Crystal	Space group	Theory	Result
Ca4Zn2Ga	#166	r2SCAN	resistivity times mean free path along worst axis 25.6 ×10⁻¹⁶ Ω m²
SrAu4ZnIn	I-4m2	r2SCAN	resistivity times mean free path along worst axis 16.0 ×10⁻¹⁶ Ω m²
La3Pd2Zn2Ge4	Immm	r2SCAN	resistivity times mean free path along worst axis 71.0 ×10⁻¹⁶ Ω m²
La2Pd12P7	P-3	r2SCAN	resistivity times mean free path along worst axis 33.6 ×10⁻¹⁶ Ω m²
Mg4RhZn3	P4/mmm	r2SCAN	resistivity times mean free path along worst axis 12.0 ×10⁻¹⁶ Ω m²
Y3MgCuAu2In2	#38	r2SCAN	resistivity times mean free path along worst axis 42.4 ×10⁻¹⁶ Ω m²
Sc2CoGe2	#12	r2SCAN	resistivity times mean free path along worst axis 53.7 ×10⁻¹⁶ Ω m²
La8Co3Ir	#8	r2SCAN	resistivity times mean free path along worst axis 49.7 ×10⁻¹⁶ Ω m²
CuAu3Zn8	#69	r2SCAN	resistivity times mean free path along worst axis 11.7 ×10⁻¹⁶ Ω m²
Ba2Sr4Sb3F2	#139	r²SCAN+rVV10	resistivity times mean free path along worst axis 236 ×10⁻¹⁶ Ω m²
PaPtBe	#194	r2SCAN	resistivity times mean free path along worst axis 29.4 ×10⁻¹⁶ Ω m²; spin polarisation of current 1 %
CaLaN4	#5	r2SCAN	resistivity times mean free path along worst axis 29.3 ×10⁻¹⁶ Ω m²
Ag7NiF12	R-3	r²SCAN+U	resistivity times mean free path along worst axis 111 ×10⁻¹⁶ Ω m²; spin polarisation of current -100 %
Cu3Au5	#123	r2SCAN	resistivity times mean free path along worst axis 10.3 ×10⁻¹⁶ Ω m²
Rh2IrPt	#47	r2SCAN	resistivity times mean free path along worst axis 5.47 ×10⁻¹⁶ Ω m²
HfTaCu2Si4	#99	r2SCAN	resistivity times mean free path along worst axis 104 ×10⁻¹⁶ Ω m²
PdPtZn	#8	r2SCAN	resistivity times mean free path along worst axis 12.5 ×10⁻¹⁶ Ω m²
Hf4AuAl3	#25	r2SCAN	resistivity times mean free path along worst axis 33.8 ×10⁻¹⁶ Ω m²
CaIr6Ge3Si	#187	r2SCAN	resistivity times mean free path along worst axis 22.3 ×10⁻¹⁶ Ω m²
Ba2Mg12Au7	P-6	r2SCAN	resistivity times mean free path along worst axis 27.5 ×10⁻¹⁶ Ω m²
ZrPd4Zn2Ga	#123	r2SCAN	resistivity times mean free path along worst axis 16.8 ×10⁻¹⁶ Ω m²
Ru3Rh	#59	r2SCAN	resistivity times mean free path along worst axis 6.47 ×10⁻¹⁶ Ω m²
MoPd5Cu4	P4/mmm	r2SCAN	resistivity times mean free path along worst axis 16.5 ×10⁻¹⁶ Ω m²
MoRhPdPt	#99	r2SCAN	resistivity times mean free path along worst axis 13.2 ×10⁻¹⁶ Ω m²
BaSr2Ag2	#11	r2SCAN	resistivity times mean free path along worst axis 34.8 ×10⁻¹⁶ Ω m²
PtAg14Au	#38	r2SCAN	resistivity times mean free path along worst axis 13.2 ×10⁻¹⁶ Ω m²
MgInGa2	#59	r2SCAN	resistivity times mean free path along worst axis 10.3 ×10⁻¹⁶ Ω m²
Ba4AgBi8	#25	r²SCAN+rVV10	resistivity times mean free path along worst axis 503 ×10⁻¹⁶ Ω m²
Mg5Ti	#51	r2SCAN	resistivity times mean free path along worst axis 38.4 ×10⁻¹⁶ Ω m²
Nb2Al3	#43	r2SCAN	resistivity times mean free path along worst axis 21.2 ×10⁻¹⁶ Ω m²
VW4Cr5	P4/mmm	r2SCAN	resistivity times mean free path along worst axis 17.7 ×10⁻¹⁶ Ω m²; spin polarisation of current -19 %
Fe3CoPd4	#12	r2SCAN	resistivity times mean free path along worst axis 13.5 ×10⁻¹⁶ Ω m²; spin polarisation of current 62 %